Computed values

| Compound | Symmetry | Functional | Direct absorption coefficient at 589 nm [per μm] | Limiting efficiency of a 0.5-micrometre-thick solar cell based on the direct absorption spectrum [%] |
|---|---|---|---|---|
| Ag₃TaTe₄ | P4̄3m, #215 | r2SCAN+rVV10 shifted to the HSE06 gap | 0.00 | 10.0 |
| ordered In₀.₂₅Al₀.₇₅Sb | P4̄3m, #215 | r2SCAN+rVV10 shifted to the HSE06 gap | 2.3 | 20.4 |
| half-Heusler ThPtSn | - | r2SCAN shifted to the HSE06 gap | 95 | 25.0 |
| Ba2CaRhO6 | Fm-3m | r2SCAN shifted to the HSE06 gap | 37 | 20.4 |
| TaFeRuAl | F4̄3m, #216 | r2SCAN shifted to the HSE06 gap | 32 | 27.7 |
| Au₃VSe₄ | P4̄3m, #215 | r2SCAN+rVV10 shifted to the HSE06 gap | 9.3 | 21.8 |
| K₃AuO | Pm3̄m, #221 | r2SCAN+rVV10 shifted to the HSE06 gap | 7.8 | 29.8 |
| Cd2Os2O7 | Fd-3m | r2SCAN shifted to the HSE06 gap | 14 | 20.8 |